Simulation summary

## TaNb3S4Se4 (P3m1)
PBE+D3(BJ) results
unit cell volume (12 atoms): 239.6 Å³
volume per atom: 19.96 Å³

## AgAlGeO4 (I-4)
CHGNet 0.3.0 (machine-learned potential) results
volume of the unit cell (42 atoms): 626.0 Å³

## delta-AuSn (P6<sub>3</sub>/mmc)
PBE results
volume of the conventional unit cell: 96.49 Å³
number of atoms in the cell: 4

## triclinic Hf<sub>3</sub>STe<sub>3</sub>Se<sub>2</sub> (P1)
rVV10 results
unit cell volume (9 atoms): 257.2 Å³

## orthorhombic Ca<sub>5</sub>Sn<sub>4</sub> (Pnma)
r2SCAN results
unit cell volume: 1116 Å³
number of atoms in the cell: 36
volume per atom: 30.99 Å³

## KBa2Hf2SbO9 (P-3m1)
r2SCAN results
volume of the unit cell: 209.4 Å³
number of formula units Z: 1
volume per atom: 13.96 Å³

## orthorhombic V<sub>2</sub>Au (Fmmm)
PBEsol results
cell volume V: 171.7 Å³
number of formula units Z: 4

## orthorhombic Ba<sub>4</sub>SO<sub>3</sub> (Cmce)
r2SCAN results
conventional cell volume: 764.3 Å³
number of formula units Z: 4

## BaFe2As4O14 (C2/c)
PBEsol results
remark: not the ground state
unit cell volume: 1147 Å³
number of formula units Z: 4

## rhombohedral LuSF (R-3m)
r2SCAN results
cell volume (hexagonal axes, Z = 6): 329.3 Å³

## hexagonal titanium aluminium carbide 312 (Ti<sub>3</sub>AlC<sub>2</sub>) (P6<sub>3</sub>/mmc)
vdW-DF-cx results
conventional cell volume: 151.0 Å³
number of atoms in the cell: 12
volume per atom: 12.58 Å³

## cubic Pd<sub>2</sub>AgSb (Fm-3m)
r2SCAN results
volume of the conventional unit cell: 273.7 Å³
number of atoms in the cell: 16

## triclinic Si<sub>2</sub>Se<sub>3</sub>S (P1)
PBE+D3(BJ) results
cell volume V: 158.2 Å³
number of formula units Z: 1
volume per atom: 26.37 Å³

## monoclinic Na<sub>8</sub>Tl<sub>2</sub>Cl<sub>3</sub>F<sub>5</sub>Br<sub>2</sub> (Pm)
PBEsol results
conventional cell volume (Z = 1): 400.6 Å³

## Sc2HfGa (P4/mmm)
r2SCAN+SOC results
cell volume: 83.78 Å³
number of formula units Z: 1

## triclinic MnCoPtNi (P-1)
HSE06 results
volume of the conventional unit cell (4 atoms): 54.61 Å³

## HgSc2SeTe3 (P1)
PET-OMat-S (machine-learned potential) results
cell volume V: 253.6 Å³
number of formula units Z: 1

## PbSnSSe (P21/m)
HSE06 results
cell volume V (8 atoms): 221.6 Å³
volume per atom: 27.70 Å³

## trigonal SrRuOsO<sub>6</sub> (P312)
PBEsol results
remark: doubtful
unit cell volume: 122.7 Å³
number of atoms in the cell: 9
volume per atom: 13.63 Å³

## Ga2AlP2Sb (P3m1)
PBE results
conventional cell volume (Z = 1): 142.2 Å³

## Nb2AsS10 (P21212)
r2SCAN+D4 results
unit cell volume (52 atoms): 1347 Å³
volume per atom: 25.90 Å³

## Ge2TaO6 (P21/c)
r2SCAN results
unit cell volume: 799.2 Å³
number of atoms in the cell: 72

## rock salt zinc monoxide
PBEsol+D3 results
cell volume V (8 atoms): 75.17 Å³

## monoclinic PbV<sub>2</sub>O<sub>7</sub> (P2<sub>1</sub>/c)
r2SCAN+U results
unit cell volume: 750.8 Å³
number of atoms in the cell: 40

## hexagonal Ti<sub>3</sub>Mn<sub>3</sub>GaSi<sub>2</sub> (P-62m)
PBEsol results
unit cell volume: 117.4 Å³
number of formula units Z: 1

## BaHgCdSb2 (Pnma)
r2SCAN results
volume of the unit cell: 640.2 Å³
number of atoms in the cell: 20

## SiH4 (I-43m)
r2SCAN+D4 results
conventional cell volume (Z = 2): 135.3 Å³
volume per atom: 13.53 Å³

## orthorhombic NaAgAl<sub>2</sub>F<sub>8</sub> (Amm2)
HSE06 results
cell volume (24 atoms): 301.7 Å³

## monoclinic Ta<sub>6</sub>ZnGa<sub>2</sub>Al<sub>3</sub> (C2)
PBEsol results
cell volume V (Z = 2): 386.1 Å³

## trigonal Ba<sub>2</sub>Cd<sub>2</sub>O<sub>2</sub>SeTe (P3m1)
r2SCAN+D3(BJ) results
volume of the conventional unit cell (8 atoms): 211.6 Å³

## rhombohedral Ca<sub>2</sub>Pd<sub>3</sub>Si (R-3m)
MACE-MPA-0 (machine-learned potential) results
cell volume V (hexagonal axes, 18 atoms): 330.6 Å³
volume per atom: 18.37 Å³

## orthorhombic NaPd<sub>3</sub>Si<sub>2</sub> (Imm2)
r2SCAN results
unit cell volume: 391.7 Å³
number of atoms in the cell: 24
volume per atom: 16.32 Å³